Simulation summary

According to r2SCAN+U, Bi2CoFeO6 [#99] has a hole effective mass mh* in the (001) plane of 1.0 m_e.